formula; space group; case; observed; functional; remark; result
InGa₆P₄Sb₃; Cm, monoclinic; -; -; mTASK; -; calculated direct band gap 0.909 eV
Ba2P7Cl; P21/m; holes; -; HSE06 + SOC; -; "900 K Seebeck coefficient when doped to 1e+18 carriers per cubic centimeter 677 uV/K; 900 K Seebeck coefficient when doped to 1e+19 carriers per cubic centimeter 479 uV/K; 900 K Seebeck coefficient when doped to 1e+20 carriers per cubic centimeter 283 uV/K; 900 K Seebeck coefficient when doped to 1e+21 carriers per cubic centimeter 94 uV/K"
RuPtZnAl; F4̄3m, cubic; -; -; r2SCAN meta-GGA; -; "mean net atomic charge of Ru from Bader analysis -0.96 e; mean net atomic charge of Pt from Bader analysis -1.70 e; mean net atomic charge of Zn from Bader analysis 0.55 e; mean net atomic charge of Al from Bader analysis 2.12 e"
Na₂AcInS₄; Imma, orthorhombic; -; -; r2SCAN meta-GGA; -; "5s orbital population per In atom (occupied states) 0.9; occupied In 5s band centre relative to the VBM -5.19 eV; 5p orbital population per In atom (occupied states) 1.5; 6d orbital population per Ac atom (occupied states) 1.8; 5f orbital population per Ac atom (occupied states) 0.5; occupied Ac 5f band centre relative to the VBM -2.22 eV"
Cs₂B₁₂H₁₂; Fm3̄, cubic; -; -; r2SCAN meta-GGA; -; "Fröhlich α (electrons) 3.24; Eb (electron polaron) 56 meV; e⁻ polaron eff. mass 1.1 m_0; average longitudinal optical (LO) phonon energy 17 meV"
Co₂ZrGe₄O₁₂; P4/nbm, tetragonal; -; -; r²SCAN+U; -; calculated band-gap energy 3.14 eV
ZrNiIrIn; F4̄3m, cubic; -; -; r2SCAN meta-GGA; -; "perceptual lightness L* 71; CIELAB a* (+ red, − green) 0.00; b* -6; C* value in CIELAB color space 6"
beta-Mn-type Mo₃Re₂C(100) slab; -; -; -; r2SCAN meta-GGA; -; workfunction 4.39 eV
BiSc₃Te₂; I4/mmm, tetragonal; -; -; r²SCAN+rVV10; -; "principal component of the electric field gradient at the bismuth site -0.25 ×10²¹ V/m²; quadrupole asymmetry parameter for bismuth 0.00; size of the Bi NMR quadrupolar coupling CQ 2.53 MHz; highest zero-field quadrupole resonance frequency of the Bi nuclei 0.421 MHz; principal component of the electric field gradient at the tellurium site -0.48 ×10²¹ V/m²; quadrupole asymmetry parameter for tellurium 0.00"
HfTa2N4; Cmcm; -; -; r2SCAN meta-GGA; -; "σ_abs/V for a small spherical nanoparticle in water at λ = 400–700 nm 15 μm²/μm³; σ_abs/V for a small spherical nanoparticle in water at λ = 700–1350 nm 9.5 μm²/μm³"
Sc₃Ni₄As₄; Immm, orthorhombic; -; -; r2SCAN meta-GGA; -; magnetization M 0.00 μ_B/atom
Mg₂Pt₃O₈; C2/m, monoclinic; -; -; r2SCAN meta-GGA; -; total (electronic + ionic) dielectric constant 9.0
La₂ScSnN; P4/mmm, tetragonal; -; -; TM; -; atomic volume 23.6 A^3/atom
Zr₂Fe₅SiB₂; Pm, monoclinic; -; -; r2SCAN meta-GGA; -; electronic DOS at the Fermi energy 0.39 per eV per atom
Hf₃ZrCN₃; P4/mmm, tetragonal; -; -; BEEF-vdW; -; atomic volume 12.1 A^3/atom
Zr₂Ni₂AlSb; I4̄2d, tetragonal; -; -; r2SCAN meta-GGA; -; "piezoelectric stress coefficient e33 maximized over crystal orientation 0.25 C m⁻²; longitudinal piezoelectric d constant maximised over direction 1.7 pC/N; maximum shear piezoelectric charge constant 3.0 pC/N; absolute value of the hydrostatic piezoelectric modulus dh 0.0 pC/N; maximum longitudinal piezoelectric voltage coefficient 7.2 mV m/N; maximum piezoelectric coupling k² for the thickness mode 0.1 %"
Sc₅ZrRu₆; Immm, orthorhombic; -; -; r2SCAN meta-GGA; -; "wavelength at the reflectance minimum 700 nm; R at the reflectance dip 32 %"
Ba₃SnP₃; P2₁/c, monoclinic; -; -; DD-r²SCANH with spin-orbit coupling; -; calculated band-gap energy 1.49 eV
Li2PaUO6; R-3; -; -; HSE06 hybrid DFT; -; calculated band-gap energy 3.83 eV
LiZrP; I4/mmm, tetragonal; -; -; r2SCAN meta-GGA; -; "average volume of lithium atoms by Bader partitioning 3.4 Å³; average volume of zirconium atoms by Bader partitioning 17.7 Å³; average volume of phosphorus atoms by Bader partitioning 26.9 Å³"
Sc₂CuO₄; P4/ncc, tetragonal; -; -; HSE06 hybrid DFT; not the ground state; maximum local spin moment 0.671 Bohr magnetons
LiSrAs; P4/nmm, tetragonal; on the lattice of LiSrP; -; PBEsol+SOC; -; calculated direct band gap 0.480 eV
tetragonal BaTe₃ (001)/tetragonal Cu₂WS₄ (001) junction; -; -; -; r²SCAN+rVV10; -; "interfacial work of separation 0.21 J m-2; minimum interfacial distance 3.65 angstrom; potential step due to the interface dipole -0.10 eV"
CsTl₂SF; P2₁/m, monoclinic; -; -; HSE06 hybrid DFT; -; "calculated Eg^dir 1.95 eV; calculated electronic band gap Eg with SOC included 1.41 eV; calculated direct band gap with SOC 1.75 eV"
Sr₂CrTaO₆; I4/m, tetragonal; -; -; r²SCAN+rVV10; not the ground state; maximum local spin moment 2.492 Bohr magnetons
Sn₆NbOF₁₅; Cc, monoclinic; -; -; r2SCAN meta-GGA; -; "ΔE_hull 0.0 meV atom⁻¹; energy of cohesion 4.43 eV/atom; mass per unit volume 4.52 g/cm^3; E_form (SOC) -2.591 eV/atom"
Mg₂MnPN₄; Fmm2, orthorhombic; -; -; DFT (PBEsol); doubtful: the gap is so narrow that the bands may be crossed or inverted; calculated band-gap energy 0.06 eV
In; Fm-3m; -; In (phase not stated): band gap = 0 eV (a metal, no gap); r2SCAN meta-GGA; -; calculated band-gap energy 0.00 eV
Ir₂In₃(0001) slab; P3̄m1, trigonal; 16.5 Å film; -; r²SCAN+SOC; -; average DOS within approximately ±0.2 eV of the Fermi level 0.518 states/eV per atom
SrAl2TiO6; C2/c; -; -; r2SCAN meta-GGA; -; "ΔE_hull 105 meV atom⁻¹; energy of cohesion 6.35 eV/atom; mass per unit volume 3.59 g/cm^3"
YF₃; -; migration of the Y vacancy, orthorhombic, 3- charge state; -; RPA+ on r²SCAN's orbitals; "In 64 sites r2SCAN's value is 2.99 eV, so it may not be converged with the cell's size; not checked against measurements"; barrier height for a single migration step of 3.85 Å (second-shortest distance) 2.86 eV
LiScP₂S₆; P3̄1c, trigonal; -; -; r²SCAN+rVV10; -; calculated Eg^dir 2.45 eV